DFT results

Zr$_2$BC$_2$ in #69; DFT (PBEsol); unit cell volume: 235.0 Å³; number of formula units Z: 4
SrPbHf$_2$O$_6$ in #44; r2SCAN meta-GGA; unit cell volume (Z = 2): 276.1 Å³
ZrMoN$_2$ in #157; DFT (PBEsol); cell volume (12 atoms): 137.6 Å³
TiGaSb in #129; r²SCAN+SOC; conventional cell volume (6 atoms): 115.6 Å³